Computed values

At the r2SCAN+rVV10 level, CuSi2P3 [No. 144] shows an enthalpy of formation of -0.27 eV/atom.
At the r2SCAN+U, scaled to measurement level, Sr2Ca3F10 [No. 166] (ion: Mn2+) shows a Mn²⁺ emission energy (r2SCAN+U) of 2.43 eV.
At the GGA-PBEsol level, NaBaAs [No. 189] shows a hole conductivity effective mass (directional harmonic mean) of 0.243 m_0, a Voigt–Reuss–Hill shear modulus of 22.39 GPa, a Hill-averaged Young's modulus of 54.86 GPa, an elastic constant C11 of 56.59 GPa and an elastic constant C12 of 18.27 GPa.
At the r²SCAN level, TaFe4Ni [No. 216] shows a 11 component of the elastic stiffness tensor in Voigt notation of 280 GPa, a 12 component of the elastic stiffness tensor in Voigt notation of 141 GPa and a 44 component of the elastic stiffness tensor in Voigt notation of 121 GPa.
At the r²SCAN level, V3ZnN [Cmcm] shows a reflectance at a wavelength of 450 nm of 56 %, a reflectance at a wavelength of 550 nm of 55 %, a reflectance at a wavelength of 633 nm of 57 % and a reflectance at a wavelength of 650 nm of 57 %.
According to r²SCAN, Tl2Y4Cu4S9 [No. 12] has a Tl 6s electron count per atom (filled states) of 1.9, a centre of gravity of the occupied Tl 6s states with respect to the top of the valence band of -4.65 eV, a Tl 6p electron count per atom (filled states) of 0.9, an Y 4d electron count per atom (filled states) of 1.9, a Cu 3d electron count per atom (filled states) of 9.7 and a centre of gravity of the occupied Cu 3d states with respect to the top of the valence band of -1.99 eV.
At the r2SCAN+rVV10 level, ScSn2Bi3 [P3m1] shows a V/N of 32.5 A^3/atom.
According to r²SCAN, LaScPt2Zn [I-4m2] has a ratio of absorption cross-section to particle volume for a small sphere suspended in water at wavelengths of 400 to 700 nm of 19 μm²/μm³ and a ratio of absorption cross-section to particle volume for a small sphere suspended in water at wavelengths of 700 to 1350 nm of 6.9 μm²/μm³.
At the r²SCAN level, Zr2Cu on β-Ga2O3(-201) shows an interface energy per unit area of -4.34 J m-2.
At the r²SCAN level, antimony-121 Mössbauer spectra of V4C2SbS [No. 187] shows an isomer shift at Sb nuclei (InSb standard) of -0.07 mm/s, an electric quadrupole interaction parameter eQV_zz for antimony of 10.76 mm/s, an electric field gradient V_zz at Sb of -24.5 ×10²¹ V/m² and a Sb quadrupolar asymmetry parameter η_Q of 0.00.
According to PET-OMAD-S (machine-learned potential), a neutral vacant sulfur site (Va(S)) in ScPd5S [No. 123] (28-atom supercell, referenced to the pure elements) has an energy of formation of 1.79 eV.
At the r2SCAN+U level, LiAc3Cr2O9 [C2] shows a 44 component of the elastic stiffness tensor in Voigt notation of 86.8 GPa, a 55 component of the elastic stiffness tensor in Voigt notation of 84.1 GPa, a 66 component of the elastic stiffness tensor in Voigt notation of 99.5 GPa, a 15 component of the elastic stiffness tensor in Voigt notation of -10.2 GPa, a 25 component of the elastic stiffness tensor in Voigt notation of 10.9 GPa and a 35 component of the elastic stiffness tensor in Voigt notation of -2.2 GPa.
At the r²SCAN level, Hf2IrN2 [No. 139] shows a wavelength of the reflectance dip of 430 nm and a minimum reflectance of the dip of 29 %.
At the LDA level, Ti6In2O [No. 164] shows a V/N of 15.2 A^3/atom.
At the vdW-DF-cx level, SrCa2SnO [P4/mmm] shows a minimum optical phonon frequency ω_min at the Γ point (imaginary modes negative) of 93.79 cm^-1.
According to r2SCAN+rVV10, BaBiCuTe3 [No. 11] has an enthalpy of formation of -0.81 eV/atom.
According to r²SCAN, Lu6RuO12 [No. 148] has a mean phonon frequency of 315 cm^-1, a Debye temperature Θ_D based on the mean phonon frequency ⟨ω⟩ of 605 K, a largest phonon band gap of 19 cm^-1, a zero-point vibrational energy of 58.7 meV/atom and a specific heat at constant volume at 298 K of 0.283 J/(g K).
At the PET-OMAD-S (machine-learned potential) level, Cu2HgPbSe2Te2 [No. 42] shows a Voigt–Reuss–Hill shear modulus of 13.80 GPa, a Hill-averaged Young's modulus of 37.91 GPa, a VRH Poisson's ratio of 0.373, a longitudinal sound speed in the polycrystalline material of 3.095 km/s, a speed of sound (shear waves, polycrystal) of 1.391 km/s and a Debye temperature from elastic constants of 154.6 K.
According to r2SCAN+rVV10, RbTl2TmI6 [No. 146] has a m_h* (ab plane) of 1.1 m_0 and an effective mass of holes in the c direction of 3.5 m_0.
According to r2SCAN+rVV10 and r2SCAN, CdSnAsP [No. 9] has a frequency of the strongest IR mode of 335 cm^-1, a band strength A of the most intense IR absorption of 176 km/mol, a combined IR intensity of all vibrational modes of 1101 km/mol and a max. polar LO freq. of 346 cm^-1.
According to r²SCAN, Y2AgSi3 [No. 69] has a L* (CIELAB colour) of 77, a CIE 1976 a* coordinate of -1, a CIELAB yellow-blue coordinate b* of 7 and a CIELAB chroma C* of 7.
According to r²SCAN, the (10-11) surface of Ni13O14 [R-3] has a surface energy per unit area of 1.27 J m-2.
According to r²SCAN, LaPtZn2 [No. 63] has a V/N of 20.1 A^3/atom.
At the r²SCAN level, Sr5Pd2 [C2/c] shows a plasma energy of 1.99 eV, a square root of the mean-square Fermi velocity of 3.20 ×10⁵ m/s, a resistivity–mean free path product (ρλ) of 41.8 ×10⁻¹⁶ Ω m², a lowest plasma frequency ω_p of 1.68 eV, a highest plasma frequency ω_p in any direction of 2.24 eV and a resistivity × MFP along the best axis of 34.4 ×10⁻¹⁶ Ω m².
At the r2SCAN+rVV10 level, Tl2LaAcS4 [No. 10] shows a shortest La–S distance of 2.90 Å, a shortest Ac–S distance of 2.97 Å and a shortest Tl–S distance of 3.25 Å.
According to r2SCAN0, Al16Hf7SiO40 [Pmm2] has a V/N of 10.8 A^3/atom.
At the r2SCAN+rVV10 level, CsK2BiCl6 [C2/c] shows a b-axis electron effective mass of 0.79 m_0, an electron effective mass m_e* at 2° from c of 3.3 m_0 and an effective electron mass at 2° to the a* axis of 9.7 m_0.
At the r²SCAN level, Ag6Au12Sb [R-3] shows an enthalpy of formation of 0.04 eV/atom.
According to r2SCAN+rVV10 shifted to the HSE06 gap, AlAsSe4 [No. 15] has a static refractive index n(0) of 2.50, a high-frequency dielectric constant of 6.24, a n(589 nm) of 2.90, a static electronic birefringence of 0.321, a Δn(589 nm) of 0.396 and a threshold energy for direct absorption of 1 per micrometer of 1.97 eV.
At the r2SCAN+rVV10 level, LiMgZn12AlGeF32(010) surface [No. 1] shows a surface energy per unit area of 0.61 J m-2.
At the r²SCAN level, CrB-type calcium monosilicide [No. 63] (-1% axial strain in the [100] direction) shows a minimum optical phonon frequency ω_min at the Γ point (imaginary modes negative) of 155.5 cm^-1, an electron-phonon interaction constant lambda of 0.245 and an electronic MFP λ_e (T = 300 K) of 9.705 nm.
At the r²SCAN level, Sr2Mg6Ag3 [No. 189] shows a N_4d(E_F) of Sr in states/(eV·Sr atom) of 0.87 and a N_4d(E_F) of Ag in states/(eV·Ag atom) of 0.027.